Calculated properties

According to r2SCAN, hexagonal Ca<sub>3</sub>IrN<sub>3</sub> (P6<sub>3</sub>/m, no. 176) has an average atomic basin volume of calcium from Bader analysis of 13.2 Å3, an average atomic basin volume of iridium from Bader analysis of 22.0 Å3 and an average atomic basin volume of nitrogen from Bader analysis of 17.5 Å3.
According to r2SCAN, tetragonal MgTi<sub>2</sub>NiPt<sub>2</sub>Zn<sub>2</sub> (P-4m2, no. 115) has an average atomic basin volume of magnesium from Bader analysis of 5.4 Å3, an average atomic basin volume of titanium from Bader analysis of 10.2 Å3, an average atomic basin volume of nickel from Bader analysis of 13.6 Å3, an average atomic basin volume of platinum from Bader analysis of 25.0 Å3 and an average atomic basin volume of zinc from Bader analysis of 13.4 Å3.